Simulation summary

ScZrN2 (space group P4/mmm) by r2SCAN with the coupling to phonons -> r2SCAN Sommerfeld coefficient 2.95 mJ/(mol K²)
Pr3GaGe3 (space group No. 44) by r2SCAN with the coupling to phonons -> r2SCAN Sommerfeld coefficient 9.84 mJ/(mol K²)
Sc5Ge2Bi2 (space group No. 64) by r2SCAN with the coupling to phonons -> r2SCAN Sommerfeld coefficient 16.27 mJ/(mol K²)
Tm4PtAl (space group F-43m) by r2SCAN with the coupling to phonons -> r2SCAN Sommerfeld coefficient 21.35 mJ/(mol K²)
Sr2AlSn3 (space group No. 160) by r2SCAN with the coupling to phonons -> r2SCAN Sommerfeld coefficient 5.12 mJ/(mol K²)
SrCa3BiTe3 (space group Pm-3m) by r2SCAN with the coupling to phonons -> r2SCAN Sommerfeld coefficient 16.32 mJ/(mol K²)